DFT results

Within r2SCAN meta-GGA, LuSi on Si(110) is found to have an interfacial energy σ of 0.901 J m⁻².
Within r2SCAN meta-GGA, a film of ZrIr$_2$ on BP(001) is found to have an interfacial energy σ of 1.46 J m⁻².
Within r2SCAN meta-GGA, V2Ga5 on 4H-SiC(000-1) is found to have an interfacial energy σ of 1.71 J m⁻².
a film of PtSi on Si(110), with interfacial Te was studied in r2SCAN meta-GGA, where its interfacial energy σ equals 0.82 J m⁻².
a film of TiNi$_2$Ga on ZnO(0001) was studied in r2SCAN meta-GGA, where its interfacial energy σ equals -1.00 J m⁻².
a film of LaRh$_2$ on H-terminated diamond(110) was studied in r2SCAN meta-GGA, where its interfacial energy σ equals 0.34 J m⁻².
Within r2SCAN meta-GGA, a film of ZrMo$_2$ on c-BN(001) is found to have an interfacial energy σ of 3.23 J m⁻².
Within r2SCAN meta-GGA, a film of YIn on N-terminated diamond(100) is found to have an interfacial energy σ of 0.18 J m⁻².